Zr₃MoAl₈ in R3m, #160
functional: r²SCAN
Re(ε) at 633 nm: 6.9
imaginary part of the relative permittivity at 633 nm: 25

Y₄PTe₂S in P2/m, #10
functional: r2SCAN+rVV10
L* value: 62
CIE a*: 2
color parameter b*: 11
CIELAB chroma C*: 11

Ge₅Si₄C₃ in Pm, #6, strained +3.6% in shear between [001] and [010]
functional: r²SCAN
calculated energy gap: 0.00 eV

WCu₃ in I4/mmm, #139
functional: BEEF-vdW
atomic volume: 13.2 A^3/atom

Al3Sn(BO3)4 in R32
functional: r²SCAN
valence-band separation Ev1 − Ev2 within the VBM spin channel: 0.01 eV

ZrAuZn₄ in P6/mmm, #191, (11-20) in-plane biaxial strain of +0.8%
functional: r²SCAN
strain along the (11-20) plane normal: -0.575 %

CsCl-type GdCd in Pm-3m
functional: r²SCAN
atomic volume: 26.5 A^3/atom

ScTi₂B₆ in P6/mmm, #191
functional: r²SCAN
L* value: 77
CIE a*: -3
color parameter b*: 3
CIELAB chroma C*: 4

Li₂CdPuCl₈ in P2/m, #10
functional: r2SCAN+rVV10
calculated Eg^dir: 1.12 eV
calculated band gap with SOC: 1.24 eV

C₆H₁₂S₂ in P-1, #2, P = 0.5 GPa
functional: r2SCAN+D3(BJ)
calculated direct gap Eg,dir: 2.459 eV

Ba₂NiZn₂ in R-3m, #166
functional: r²SCAN
asymmetry parameter of the electric field gradient at Ba: 0.00
asymmetry parameter of the electric field gradient at Ni: 0.00

KTl₂CrF₆ in Fm-3m, #225
functional: r2SCAN+U
E_above_hull: 0.0 meV atom⁻¹
volumetric mass density: 5.98 g/cc
formation energy per atom including spin-orbit coupling: -2.618 eV/atom